DFT results

Rb2BiReO6 (R3m, #160) was studied in r²SCAN, where its formation enthalpy equals -1.67 eV per atom.

BaInGeH (P3m1, #156) was studied in HSE, where its formation enthalpy equals -0.51 eV per atom.